DFT results

* monoclinic CuAsTe [No. 12]: r2SCAN meta-GGA E above hull 103 meV/atom, cohesive energy per atom 2.97 eV/atom, density of states at the Fermi level 0.34 per eV per atom, band value of the electronic specific heat coefficient 2.40 mJ/(mol K²), calculated density 6.05 g/cm^3, formation enthalpy with spin-orbit coupling 0.038 eV/atom
* rhombohedral yttrium triiodide (YI3) [No. 148]: r2SCAN+rVV10 lattice vibrational entropy at 50 K 48.4 J/(mol K), lattice vibrational entropy at 100 K 99.2 J/(mol K), lattice vibrational entropy at 200 K 162.4 J/(mol K), lattice vibrational entropy at 298 K 200.8 J/(mol K), lattice vibrational entropy at 600 K 270.0 J/(mol K), lattice vibrational entropy at 1000 K 320.8 J/(mol K) [measured: standard entropy = 207.1 J/(mol K) (298 K)]